- UCoGa5(112) surface (P4/mmm), outermost layer 2 Ga, subsurface UCoGa: r2SCAN specific surface energy 1.42 J/m2
- Na3AlAs2(121) surface (Ibam): r²SCAN+rVV10 specific surface energy 0.48 J/m2
- BeGeB2N4(100) surface (I-4): r2SCAN specific surface energy 3.70 J/m2
- Pb2CdSe2Te(010) surface (Immm), 12.1 Å thick layer: PBEsol specific surface energy 0.20 J/m2
- CuSb6O8(SO4)2 (P-1), (010) surface, ending in 2 O over Sb: r²SCAN+rVV10 specific surface energy 0.53 J/m2
- Cu3VSe2S2(110) surface (Cmm2): r2SCAN specific surface energy 0.53 J/m2
- AsO2(001) surface (Pnma), outermost layer 2 O (out of AsO2), subsurface As, As (out of AsO2), 2 O, 2 O, AsO2, As, As and AsO2: r²SCAN+rVV10 specific surface energy 0.60 J/m2
- TaWC2(11-20) surface (P-6m2), 5.9 Å thick layer: HSEsol (remark: doubtful: it includes the strain energy of another functional's geometry) specific surface energy 3.61 J/m2
- SrGa2S4(110) surface (Fddd): r2SCAN specific surface energy 0.48 J/m2
- MoNiCu2(110) surface (P4mm), 3.7 Å thick layer: PET-OMat-S (machine-learned potential) specific surface energy 1.98 J/m2
- Li2C2 (Cmce), (111) surface: r2SCAN specific surface energy 0.40 J/m2
- KTl2ScF6(100) surface (Fm-3m): r2SCAN specific surface energy 0.23 J/m2
- Ga2SiSe (Pna21), (120) surface: r2SCAN specific surface energy 0.64 J/m2
- KLuO2(11-20) surface (R-3m), 5.0 Å thick layer: PBEsol specific surface energy 1.38 J/m2
- Zr6Sb2N(111) surface (C2/m): r2SCAN specific surface energy 1.71 J/m2
- LaTaN3(111) surface (C2/m): r2SCAN specific surface energy 1.11 J/m2
- CaMg2S3(010) surface (Immm), 8.1 Å thick layer: PBEsol specific surface energy 0.45 J/m2
- RaPbTeO6(11-20) surface (P312), 5.5 Å thick layer: PET-MAD-S 1.6 (machine-learned potential) specific surface energy 0.97 J/m2
- pyrite-type CoTe2(221) surface: r²SCAN+rVV10 specific surface energy 0.82 J/m2
- perovskite HoGaO3(121) surface: r2SCAN specific surface energy 1.50 J/m2
- Co7Zn(110) surface (Fm-3m): r2SCAN specific surface energy 2.41 J/m2
- AlB2-type YB2(10-11) surface, 20.5 Å thick layer: PET-MAD-S 1.6 (machine-learned potential) specific surface energy 2.04 J/m2
- Mn2Pt5Zn(010) surface (Pbam): r2SCAN specific surface energy 1.98 J/m2
- Cu3PSe4(010) surface (Pmn2_1), outermost layer Cu2Se2, subsurface PSe: r2SCAN specific surface energy 0.23 J/m2
- NaSc2S3(0001) surface (P-3m1): r²SCAN+rVV10 specific surface energy 0.81 J/m2
- ZnAl2Se4(101) surface (I-42m), 9.7 Å thick layer: LDA (remark: doubtful: it includes the strain energy of another functional's geometry) specific surface energy 0.68 J/m2
- Li2ScZr4Se8(100) surface (C2/m): r2SCAN specific surface energy 0.47 J/m2
- SrMn(CO3)2(0001) surface (R-3), outermost layer half a layer of Mn, subsurface CO3: r²SCAN+U specific surface energy 0.75 J/m2
- SrRuB (P4/nmm), (001) surface: r2SCAN specific surface energy 0.42 J/m2
- ordered Cd0.8Hg0.2O(100) surface (C2/m), 9.6 Å thick layer: MACE-MPA-0 (machine-learned potential) specific surface energy 1.17 J/m2
- BaPb4Se5(010) surface (Immm), 9.3 Å thick layer: HSE06 specific surface energy 0.25 J/m2
- TaP(107) surface (I4_1md): r2SCAN specific surface energy 2.64 J/m2